Simulation summary

## WNi4 (I4/m), +2% uniaxial strain along [100]
r2SCAN results
lowest q = 0 optical phonon frequency ν_opt (minus sign if imaginary): 177.9 cm^-1

## Li2GeO3 (Cc)
PBEsol results
lowest q = 0 optical phonon frequency ν_opt (minus sign if imaginary): 129.2 cm^-1
average high-frequency dielectric constant: 3.097
static refractive index n(0) averaged over directions: 1.760
experiment: Li2GeO3 (orthorhombic, Cmc21): refractive index = 1.73 (at 589 nm, single value)

## ZnN6 (No. 14), +0.75% uniaxial strain parallel to [010]
PET-OMAD-S+D3(BJ) (machine-learned potential) results
lowest q = 0 optical phonon frequency ν_opt (minus sign if imaginary): 29.88 cm^-1

## SrCa2NSb (P4/mmm)
PBEsol results
lowest q = 0 optical phonon frequency ν_opt (minus sign if imaginary): 72.25 cm^-1